tetragonal lithium nickel vanadate (LiNiVO4) [No. 91], start: r²SCAN; spin-polarised G₀W₀@r2SCAN (with r2SCAN+U's spin-orbit coupling added); r2SCAN+G0W0 band gap with SOC: 3.28 eV; CBM spin splitting (G0W0+SOC, r²SCAN starting point): 0.31 eV; energy of the lowest unoccupied d level above the conduction band minimum (G0W0 on r2SCAN, with SOC): 0.00 eV
monoclinic Mn5O8 [No. 12], start: r²SCAN; spin-polarised G₀W₀@r2SCAN (with PBEsol+U's spin-orbit coupling added); r2SCAN+G0W0 band gap with SOC: 1.68 eV; CBM spin splitting (G0W0+SOC, r²SCAN starting point): 0.00 eV; energy of the lowest unoccupied d level above the conduction band minimum (G0W0 on r2SCAN, with SOC): 0.00 eV